First-principles data

Crystal, Symmetry, Method, Result
TaO2Cl (tantalum dioxychloride), "Cmcm, orthorhombic", r2SCAN+rVV10, theoretical layer band gap 2.89 eV; theoretical layer band gap with spin-orbit coupling 2.88 eV
LiCrBr4, "P2/m, monoclinic", HSE06, theoretical layer band gap 2.40 eV
BiCuP2Se6, R-3, r2SCAN+rVV10, theoretical layer band gap 1.69 eV; theoretical layer least direct gap 1.74 eV; theoretical layer band gap with spin-orbit coupling 1.43 eV
GdAtBr2, "C2/m, monoclinic", HSE06, theoretical layer band gap 4.15 eV
YBiOS2, P4/nmm, HSE06, theoretical layer band gap 1.15 eV
PbV2O6 (lead metavanadate), "C2/m, monoclinic", HSE06, theoretical layer band gap 3.56 eV
Eu2TeBr2, "R-3m, rhombohedral", HSE06, theoretical layer band gap 2.19 eV
CrPSeS3, "C2/m, monoclinic", HSE06, theoretical layer band gap 2.21 eV